First-principles data

According to DFT-r2SCAN, Cu$_2$TiVMo$_2$O$_{12}$ (P1) has a maximum atomic magnetic moment μ$_{max}$ of 0.47 μB, a saturation magnetisation μ_0M_s of 0.06 T, a Fermi-level spin polarization magnitude of 100 % and an energy change from FM to the most stable non-FM ordering of 16 meV per magnetic atom. According to DFT-r2SCAN, manganese molybdenum nitride (Mn$_3$MoN$_4$) (I$\bar{4}$2m) has a maximum atomic magnetic moment μ$_{max}$ of 3.60 μB, a saturation magnetisation μ_0M_s of 0.00 T and an energy change from FM to the most stable non-FM ordering of -388 meV per magnetic atom. According to r²SCAN+U, sodium molybdenum oxide (NaMo$_2$O$_4$) (P$\bar{1}$) has a maximum atomic magnetic moment μ$_{max}$ of 1.76 μB, a saturation magnetisation μ_0M_s of 0.00 T and an energy change from FM to the most stable non-FM ordering of -48 meV per magnetic atom. According to DFT-r2SCAN, Fe2Nb4O13 (Cmmm) has a maximum atomic magnetic moment μ$_{max}$ of 3.43 μB, a saturation magnetisation μ_0M_s of 0.00 T and an energy change from FM to the most stable non-FM ordering of -441 meV per magnetic atom. At the DFT-r2SCAN level, Ce3EuErN5 (C2/m) (remark: 4f moments left out) shows a maximum atomic magnetic moment μ$_{max}$ of 6.50 μB, a Fermi-level spin polarization magnitude of 82 % and an energy change from FM to the most stable non-FM ordering of 6 meV per magnetic atom. At the DFT-r2SCAN level, the La-Ni-Ru compound LaNiRu (Imma) (remark: the magnetic order is undecided) shows a maximum atomic magnetic moment μ$_{max}$ of 0.15 μB, a saturation magnetisation μ_0M_s of 0.03 T, a Fermi-level spin polarization magnitude of 13 % and an energy change from FM to the most stable non-FM ordering of 2 meV per magnetic atom. According to DFT-r2SCAN, gallium ruthenium oxide (GaRuO$_4$) (P2$_1$/c) has a maximum atomic magnetic moment μ$_{max}$ of 1.40 μB, a saturation magnetisation μ_0M_s of 0.00 T and an energy change from FM to the most stable non-FM ordering of -153 meV per magnetic atom. At the DFT-HSE06 level, SrLaZnRuO6 (Pc) shows a maximum atomic magnetic moment μ$_{max}$ of 1.62 μB, a saturation magnetisation μ_0M_s of 0.00 T and an energy change from FM to the most stable non-FM ordering of -10 meV per magnetic atom. At the r²SCAN+rVV10 level, Cs2Be17FeHf18Te18 (C2) (remark: the magnetic order is undecided) shows a maximum atomic magnetic moment μ$_{max}$ of 1.24 μB, a saturation magnetisation μ_0M_s of 0.00 T and a Fermi-level spin polarization magnitude of 0.00 %. According to r²SCAN+rVV10, NbPSe (R-3m) (remark: the magnetic order is undecided) has a maximum atomic magnetic moment μ$_{max}$ of 0.42 μB, a saturation magnetisation μ_0M_s of 0.15 T, a Fermi-level spin polarization magnitude of 28 % and an energy change from FM to the most stable non-FM ordering of 0.8 meV per magnetic atom. At the B3LYP level, Cu$_{16}$RuSi$_7$O$_{24}$ (P1) (remark: the magnetic order is undecided) shows a maximum atomic magnetic moment μ$_{max}$ of 1.01 μB and a saturation magnetisation μ_0M_s of 0.03 T. At the DFT-r2SCAN level, the Ti-Hg compound Ti$_5$Hg (Pmmn) (remark: the magnetic order is undecided) shows a maximum atomic magnetic moment μ$_{max}$ of 0.60 μB, a saturation magnetisation μ_0M_s of 0.00 T and a Fermi-level spin polarization magnitude of 0.00 %.